DFT results

We ran r2SCAN meta-GGA on rhombohedral GaAl2BP4 (R3m) and found that its volume of the conventional unit cell (hexagonal axes) is 439.2 Å³ and its number of formula units Z is 3.

We ran CHGNet 0.3.0 (machine-learned potential) on triclinic La2YMoO6 (P1) (remark: not the ground state) and found that its volume of the conventional unit cell (Z = 2) is 320.1 Å³.

We ran DFT (PBE) on fluorite TiO2 (Fm-3m) and found that its volume of the conventional unit cell is 113.0 Å³ and its number of formula units Z is 4.

We ran PBEsol+D3(BJ) on cubic CsRbZnSe (F-43m) and found that its volume of the conventional unit cell (16 atoms) is 519.9 Å³.

We ran WC on tetragonal Pb2SbNbO6 (P4/mmm) and found that its volume of the conventional unit cell is 142.9 Å³ and its number of atoms in the cell is 10.

When MgCdCr4Se8 (F-43m) is calculated with DFT (PBEsol), the volume of the conventional unit cell is 1205 Å³ and the number of formula units Z is 4.

We ran r2SCAN meta-GGA on trigonal CaBi2O6 (P-31m) and found that its volume of the conventional unit cell (Z = 1) is 132.6 Å³.

When tetragonal KNa4I5 (I4/mmm) is calculated with r2SCAN meta-GGA, the volume of the conventional unit cell is 719.8 Å³ and the number of formula units Z is 2.

When tetragonal Y4MnFeZn2C2 (I4/mmm) is calculated with HSEsol (remark: doubtful), the volume of the conventional unit cell (Z = 2) is 379.0 Å³ and the volume per atom is 18.95 Å³.

When orthorhombic SrSnZnSb2 (Cmc21) is calculated with r2SCAN meta-GGA, the volume of the conventional unit cell is 598.2 Å³ and the number of formula units Z is 4.

We ran r2SCAN meta-GGA on orthorhombic La2NiPaS5 (Cmc21) and found that its volume of the conventional unit cell is 789.5 Å³, its number of formula units Z is 4 and its volume per atom is 21.93 Å³.

We ran r2SCAN+rVV10 on trigonal W(N3)6 (P-3) and found that its volume of the conventional unit cell (Z = 2) is 541.1 Å³.

We ran MACE-MPA-0 (machine-learned potential) on MnFeTi3O8 (Cm) (remark: not the ground state) and found that its volume of the conventional unit cell (26 atoms) is 302.1 Å³ and its volume per atom is 11.62 Å³.

When monoclinic MgCd3Rh4Ge2 (Cm) is calculated with r2SCAN meta-GGA, the volume of the conventional unit cell is 348.4 Å³ and the number of formula units Z is 2.

When orthorhombic SrIr2Si2 (Fmmm) is calculated with r2SCAN meta-GGA, the volume of the conventional unit cell is 357.7 Å³, the number of atoms in the cell is 20 and the volume per atom is 17.89 Å³.

When YSi (Cmcm) is calculated with HISS+SOC, the volume of the conventional unit cell is 344.9 Å³ and the number of formula units Z is 8.

We ran r2SCAN meta-GGA on monoclinic Ti6C5 (C2/m) and found that its volume of the conventional unit cell is 244.4 Å³ and its number of atoms in the cell is 22.

We ran r2SCAN+rVV10 on V2Cu3Zn (P4/mmm) and found that its volume of the conventional unit cell is 73.33 Å³ and its number of formula units Z is 1.

We ran r2SCAN meta-GGA on rhombohedral ScHfN2 (R-3m) and found that its volume of the conventional unit cell (hexagonal axes) is 137.6 Å³, its number of atoms in the cell is 12 and its volume per atom is 11.47 Å³.

We ran DFT-LDA on orthorhombic Cu2ZnSnSe4 (Ama2) and found that its volume of the conventional unit cell (Z = 4) is 712.0 Å³.

When B2 PdMg is calculated with MS2, the volume of the conventional unit cell is 31.35 Å³ and the number of formula units Z is 1.

We ran PET-OMAD-S (machine-learned potential) on cubic MgSc3N (Pm-3m) and found that its volume of the conventional unit cell is 88.49 Å³ and its number of formula units Z is 1.

We ran SevenNet-l3i5 (machine-learned potential) on rhombohedral TiTaCSi (R3m) and found that its volume of the conventional unit cell (hexagonal axes, 12 atoms) is 160.3 Å³ and its volume per atom is 13.36 Å³.

We ran r2SCAN+rVV10 on trigonal PdTeS (P3m1) and found that its volume of the conventional unit cell is 61.14 Å³ and its number of atoms in the cell is 3.

We ran rev-vdW-DF2 on trigonal GaAl2B3N6 (P3m1) and found that its volume of the conventional unit cell (Z = 1) is 99.84 Å³ and its volume per atom is 8.320 Å³.

We ran PET-OMat-S (machine-learned potential) on tetragonal RuAl2 (I4/mmm) and found that its volume of the conventional unit cell is 84.06 Å³, its number of formula units Z is 2 and its volume per atom is 14.01 Å³.

When Pt2CoAl3 (P4/mmm) is calculated with HISS, the volume of the conventional unit cell is 78.65 Å³ and the number of atoms in the cell is 6.

We ran DFT-LDA on cubic Mg3Ni3P4 (P-43m) and found that its volume of the conventional unit cell is 155.4 Å³ and its number of formula units Z is 1.

We ran HSE06 hybrid DFT on B2 RhGa and found that its volume of the conventional unit cell (2 atoms) is 26.96 Å³ and its volume per atom is 13.48 Å³.

When rhombohedral Mg2BeHgS4 (R3m) is calculated with r2SCAN meta-GGA, the volume of the conventional unit cell (hexagonal axes) is 1024 Å³, the number of atoms in the cell is 48 and the volume per atom is 21.33 Å³.

We ran N12 on cubic inverse perovskite Sr3SiO and found that its volume of the conventional unit cell (5 atoms) is 121.9 Å³ and its volume per atom is 24.39 Å³.

We ran r2SCAN meta-GGA on LiB6N4 (P-3m1) and found that its volume of the conventional unit cell (66 atoms) is 667.3 Å³.